We ran LDA on VMoC [P2_1/m] and found that its unit cell volume (Z = 2) is 67.28 Å³ and its volume per atom is 11.21 Å³.
When Ti4Pb2O9ClF [Cm] is calculated with LDA, the unit cell volume is 445.0 Å³ and the number of atoms in the cell is 34.
We ran r2SCAN+rVV10 on C5H8FNO2 [P2_12_12_1] and found that its unit cell volume (Z = 4) is 537.2 Å³.
We ran AM05 on Cd3MgS4 [P-43m] and found that its unit cell volume is 195.3 Å³ and its number of formula units Z is 1.
We ran r2SCAN+U on Bi2ZnMnO6 [P4mm] and found that its volume of the conventional unit cell (10 atoms) is 128.2 Å³.
When 1T-PtSe2 [P-3m1] is calculated with PBE+D3(BJ), the cell volume (Z = 1) is 59.25 Å³.
When NiZnH3 [Pm-3m] is calculated with PBEsol, the cell volume V is 35.02 Å³ and the number of formula units Z is 1.
We ran r2SCAN+D4 on Ag4C2S3O3 [Pm] and found that its cell volume (12 atoms) is 206.2 Å³.
When Y2SeCl2 [R-3m] is calculated with r2SCAN+D4, the cell volume V (hexagonal axes, 15 atoms) is 381.9 Å³ and the volume per atom is 25.46 Å³.
When YCo2In [Fm-3m] is calculated with r2SCAN, the cell volume V (16 atoms) is 280.6 Å³.
When SbTe [P-3m1] is calculated with rev-vdW-DF2, the unit cell volume is 388.9 Å³, the number of formula units Z is 6 and the volume per atom is 32.41 Å³.
We ran SevenNet-0 (machine-learned potential) on PbCu2O2 [C2/c] and found that its volume of the unit cell is 309.7 Å³ and its number of atoms in the cell is 20.
When Al2AuAgO4 [C2/m] is calculated with SevenNet-l3i5 (machine-learned potential), the cell volume V (32 atoms) is 368.7 Å³.
We ran r2SCAN on TiAs2 [Pnnm] and found that its unit cell volume is 412.8 Å³, its number of atoms in the cell is 24 and its volume per atom is 17.20 Å³.
When B5AlSb6 [P3m1] is calculated with optB88-vdW, the cell volume is 248.3 Å³ and the number of formula units Z is 1.
When cubic MnRbCl3 is calculated with r2SCAN+U+rVV10, the cell volume V (Z = 1) is 127.7 Å³.